Crystal	Space group	Functional	Remark	Result
Co2FeGe4	C2/m	BEEF-vdW	other calculations of this phase find no net moment	magnetic moment 0.76 μB per formula unit
CuCaAs2	Pnma	r2SCAN	-	magnetic moment per formula unit 0.00 μB
FeCo2Ni5	Cmmm	PBEsol	another spin order may be lower	magnetic moment 9.01 μB/formula unit
SrTeO4	Pbcn	r2SCAN	-	magnetic moment 0.00 μB/formula unit
KCr2F12	P-1	r2SCAN+U+rVV10	-	magnetic moment 1.00 μB/formula unit
Sr4MgV3O13	P-1	r2SCAN+U	-	magnetic moment 0.00 μB/formula unit
ZnBaO2	P4/mmm	r2SCAN	-	total spin moment 0.00 μB/formula unit
V6BaO11	P6_3/mmc	vdW-DF2	-	total spin moment per formula unit 10.00 μB
half-Heusler BiPtLu	-	r2SCAN+rVV10	-	net moment 0.00 μB/formula unit
In2V3TiSi2	P3m1	r2SCAN+D3(BJ)	another spin order may be lower	total spin moment 1.60 μB/formula unit
Sn3FeSr	I4mm	PBEsol	-	magnetic moment per formula unit 1.32 μB
BiTiSc2O6	R3	PBEsol	another spin order may be lower	net magnetic moment 0.95 μB/formula unit
NaBa3TaO6	R-3c	r2SCAN	-	total magnetic moment 0.00 μB/formula unit
VTiZrS6	P3m1	PBEsol	another spin order may be lower	total spin moment per formula unit 1.02 μB
Hf2CN	I41/amd	r2SCAN	-	net magnetic moment per formula unit 0.00 μB
RhCo4Ga5	P4/mmm	LDA	-	magnetic moment 0.00 μB/formula unit
CdHg2Mg4F12	P-31m	r2SCAN	-	total spin moment 0.00 μB/formula unit
double perovskite InBa2SbO6	-	r2SCAN	-	total magnetic moment 0.00 μB/formula unit
OsThTe3	Cmcm	r2SCAN	-	magnetic moment per formula unit 0.00 μB
NiPrTeO6	P-31c	r2SCAN	4f moments left out; the magnetic order is undecided	total magnetic moment 0.00 μB per formula unit
hollandite Ir4KO8	I4/m	r2SCAN	the magnetic order is undecided	total magnetic moment 3.00 μB per formula unit
2H-PbI2	-	HSEsol	-	total magnetic moment per formula unit 0.00 μB
Zn3Mn9O16	C2	PBE+U	another spin order may be lower	net magnetic moment 5.01 μB per formula unit
HfSc4N4	R-3m	r2SCAN	-	net moment 0.00 μB per formula unit
Ni4As3Se5	R3	r2SCAN+rVV10	-	net magnetic moment per formula unit 0.66 μB
Li2KAs	R-3m	r2SCAN+rVV10	-	total magnetic moment 0.00 μB/formula unit
LiCuFeAlO4	P3m1	r2SCAN+U	the magnetic order is undecided	net magnetic moment 5.00 μB per formula unit
Ni5Ta	P4/mmm	PBEsol+SOC	another spin order may be lower	net magnetic moment per formula unit 0.91 μB
IrB26N27	Cm	r2SCAN+rVV10	-	net moment 0.00 μB per formula unit
CrRh3	Pm-3m	PBEsol	other calculations of this phase find no net moment	net moment 1.16 μB/formula unit
Ni2SrB2O7	C2	PBE+U	-	net moment 0.00 μB/formula unit
Cu12TaO16P3	P3m1	r2SCANh	-	total magnetic moment 0.00 μB/formula unit